Calculated properties

When Cu₂InGaSe₄ in #82 is calculated with DFT (r2SCAN), the phonon contribution to the Helmholtz free energy (T = 50 K) is 26 meV per atom, the phonon contribution to the Helmholtz free energy (T = 100 K) is 21 meV per atom, the phonon contribution to the Helmholtz free energy (T = 200 K) is -2 meV per atom, the phonon contribution to the Helmholtz free energy (T = 298 K) is -36 meV per atom, the phonon contribution to the Helmholtz free energy (T = 600 K) is -184 meV per atom and the phonon contribution to the Helmholtz free energy (T = 1000 K) is -440 meV per atom.
When MgMn₂WO₆ in #14 is calculated with r2SCAN+U, the phonon contribution to the Helmholtz free energy (T = 50 K) is 64 meV per atom, the phonon contribution to the Helmholtz free energy (T = 100 K) is 62 meV per atom, the phonon contribution to the Helmholtz free energy (T = 200 K) is 53 meV per atom, the phonon contribution to the Helmholtz free energy (T = 298 K) is 35 meV per atom, the phonon contribution to the Helmholtz free energy (T = 600 K) is -54 meV per atom and the phonon contribution to the Helmholtz free energy (T = 1000 K) is -229 meV per atom.